Calculated properties

HfTi2N2 [No. 71] / r2SCAN / total spin moment 0.00 μB/formula unit